| Crystal | Symmetry | Theory | Result |
|---|---|---|---|
| Ti$_{6}$Nb$_{3}$NiPd$_{2}$ | Cmmm | r2SCAN | unit cell volume (Z = 2) 385.2 Å³; volume per atom 16.05 Å³ |
| MgCdTe2 | P3m1 | r2SCAN+rVV10 | unit-cell volume 136.2 Å³; number of formula units Z 1; volume per atom 34.04 Å³ |
| β-PbO | Pbcm | rev-vdW-DF2 | cell volume 158.9 Å³; number of formula units Z 4; volume per atom 19.86 Å³ |
| dhcp Pd | P63/mmc | PET-OMAD-S (machine-learned potential) | unit-cell volume 58.28 Å³; number of atoms in the cell 4 |
| Zr2ZnN | Cmcm | r2SCAN | volume of the unit cell (Z = 4) 249.6 Å³ |
| InOI | Pmmn | vdW-DF3-opt2 | conventional cell volume (6 atoms) 145.8 Å³ |
| NbAg | R-3m | r2SCAN | cell volume V (hexagonal axes, Z = 3) 105.5 Å³; volume per atom 17.59 Å³ |
| Ba$_{2}$B$_{5}$O$_{9}$Cl | Cc | r2SCAN | volume of the conventional unit cell (Z = 4) 913.9 Å³ |